Simulation summary

When V in Im-3m is calculated with PET-OMat-S (machine-learned potential), the cell volume is 26.87 Å³ and the number of atoms in the cell is 2. When Hg2Cd3O5 in R3m is calculated with PET-MAD-S 1.6 (machine-learned potential), the cell volume (hexagonal axes) is 503.8 Å³ and the number of formula units Z is 3. When Ba2Au2In in Immm is calculated with PET-MAD-S 1.6 (machine-learned potential), the cell volume is 308.6 Å³ and the number of formula units Z is 2. We ran DFT (r2SCAN) on Pd4Sn3 in I4/mmm and found that its cell volume is 250.7 Å³ and its number of atoms in the cell is 14. When TaW6 in R-3m is calculated with vdW-DF2, the cell volume (hexagonal axes, 21 atoms) is 364.0 Å³. We ran DFT (PBEsol) on antifluorite Ir2P and found that its cell volume (12 atoms) is 169.4 Å³. We ran DFT (r2SCAN) on BSiGeP in P-4 and found that its cell volume (Z = 4) is 255.1 Å³. We ran DFT (r2SCAN) on Nb2Mn3Ir in P6_3/mmc and found that its cell volume (12 atoms) is 178.7 Å³. When HgGeTe in P3m1 is calculated with r²SCAN+rVV10, the cell volume (3 atoms) is 82.28 Å³. When Ca2C3 in C2/m is calculated with DFT (r2SCAN), the cell volume is 145.7 Å³ and the number of formula units Z is 2. We ran DFT (PBEsol) on Sc3RhNi2Ge3 in Amm2 and found that its cell volume (Z = 2) is 276.1 Å³. When LiNiO2 in P2_1/c is calculated with r²SCAN+U, the cell volume (8 atoms) is 67.04 Å³. We ran r²SCAN+rVV10 on LiBH4 in Cc and found that its cell volume (Z = 4) is 192.7 Å³. We ran DFT (r2SCAN) on Mg14NbCu in P-6m2 and found that its cell volume is 335.2 Å³ and its number of atoms in the cell is 16. We ran DFT-LDA on ordered IrIn0.2Al0.8 in P4/mmm and found that its cell volume (10 atoms) is 138.5 Å³ and its volume per atom is 13.85 Å³. We ran Stillinger-Weber (force field) on CdTe in Pnma and found that its cell volume is 325.3 Å³ and its number of formula units Z is 4.